Calculated properties

[DFT (r2SCAN)] Si3Ge2Sn [No. 156]: conventional cell volume (Z = 1) = 139.2 Å³, volume per atom = 23.21 Å³
[DFT (r2SCAN)] Bi2Mg2Ba [No. 164]: cell volume (Z = 1) = 171.6 Å³